Calculated properties

- MgTe [Pm$\bar{3}$n, No. 223]: r²SCAN conventional cell volume 502.7 Å³, number of formula units Z 6
- TmCo2Ge2 [I4/mmm]: PET-OMat-S (machine-learned potential) conventional cell volume 155.8 Å³, number of atoms in the cell 10, volume per atom 15.58 Å³
- CuGaSeTe [P4/mmm, No. 123]: r²SCAN conventional cell volume (Z = 1) 81.83 Å³
- LuTaO$_{4}$ [C2/m, No. 12]: PBEsol conventional cell volume (24 atoms) 351.2 Å³
- Ta$_{2}$CuAs$_{4}$ [P$\bar{4}$m2, No. 115]: LDA conventional cell volume 118.1 Å³, number of atoms in the cell 7, volume per atom 16.87 Å³
- RuPt5Ag4Cu4 [P1]: PBEsol conventional cell volume (Z = 1) 201.3 Å³
- NaCdF$_{3}$ [Pm$\bar{3}$m, No. 221]: PBEsol conventional cell volume (Z = 1) 83.30 Å³, volume per atom 16.66 Å³
- LaIr [Cmcm, No. 63]: r2SCAN+rVV10 conventional cell volume 188.9 Å³, number of formula units Z 4, volume per atom 23.61 Å³
- CdCl$_{2}$ [R$\bar{3}$m, No. 166]: PBEsol+D3(BJ) conventional cell volume (hexagonal axes, Z = 3) 208.4 Å³, volume per atom 23.15 Å³
- MgBeSi2P4 [I-4]: r²SCAN conventional cell volume (Z = 2) 300.2 Å³
- SbGaAlN$_{3}$ [Cc, No. 9]: SevenNet-0+D3(BJ) (machine-learned potential) conventional cell volume (24 atoms) 310.2 Å³, volume per atom 12.92 Å³
- ZnTiSb$_{2}$ [R3m, No. 160]: PBE conventional cell volume (hexagonal axes) 363.4 Å³, number of atoms in the cell 12, volume per atom 30.28 Å³
- BaAu$_{2}$NbS$_{4}$ [Cm, No. 8]: r²SCAN conventional cell volume (Z = 16) 3116 Å³
- TiSi [P2$_{1}$3, No. 198]: PBE conventional cell volume (Z = 4) 123.1 Å³
- Bi$_{2}$ZnZrO$_{6}$ [P2$_{1}$/c, No. 14]: r2SCAN+rVV10 conventional cell volume 260.2 Å³, number of formula units Z 2, volume per atom 13.01 Å³
- CaMg$_{3}$Pt$_{2}$Ga$_{2}$ [P3m1, No. 156]: r²SCAN conventional cell volume 156.6 Å³, number of atoms in the cell 8
- Cu$_{3}$PBi [Pmm2, No. 25]: PET-OMat-S (machine-learned potential) conventional cell volume (5 atoms) 92.26 Å³
- Ca$_{3}$ZnN$_{4}$ [P4/mmm, No. 123]: r²SCAN conventional cell volume (Z = 1) 122.6 Å³, volume per atom 15.32 Å³
- SnGeO$_{4}$ [P$\bar{4}$2$_{1}$m, No. 113]: PBEsol conventional cell volume 129.1 Å³, number of atoms in the cell 12
- scrutinyite (PbO$_{2}$): r2SCAN+rVV10 conventional cell volume 162.2 Å³, number of atoms in the cell 12
- Ti$_{2}$N [R$\bar{3}$m, No. 166]: PBE conventional cell volume (hexagonal axes) 113.3 Å³, number of atoms in the cell 9
- NaTi$_{4}$Te$_{8}$ [R$\bar{3}$m, No. 166]: r2SCAN+rVV10 conventional cell volume (hexagonal axes, 39 atoms) 1151 Å³
- AlOBr [Pca2$_{1}$, No. 29]: r2SCAN+rVV10 conventional cell volume (Z = 4) 238.7 Å³, volume per atom 19.89 Å³
- BaZn$_{2}$O$_{3}$ [Immm, No. 71]: MACE-MPA-0+D3(BJ) (machine-learned potential) conventional cell volume (Z = 2) 163.0 Å³, volume per atom 13.59 Å³
- HgWO$_{4}$ [Cmcm, No. 63]: r²SCAN conventional cell volume 325.5 Å³, number of atoms in the cell 24
- barium iron molybdate [#187]: r²SCAN conventional cell volume (20 atoms) 282.0 Å³
- LiNaAl2S4 [I-4]: WC conventional cell volume (16 atoms) 341.1 Å³
- LaNi$_{2}$ZnSi [I4mm, No. 107]: r²SCAN conventional cell volume (10 atoms) 168.6 Å³
- Ti$_{6}$Fe$_{24}$AlSi$_{17}$ [Immm, No. 71]: r²SCAN conventional cell volume 1031 Å³, number of atoms in the cell 96, volume per atom 10.74 Å³
- Rb$_{2}$LuYO$_{4}$ [P$\bar{3}$m1, No. 164]: r²SCAN conventional cell volume 133.0 Å³, number of formula units Z 1
- SiGe [Cm, No. 8]: Tersoff (force field) conventional cell volume 510.6 Å³, number of formula units Z 12, volume per atom 21.27 Å³
- TiNiCu$_{2}$ [P4/nmm, No. 129]: PBEsol conventional cell volume 97.97 Å³, number of formula units Z 2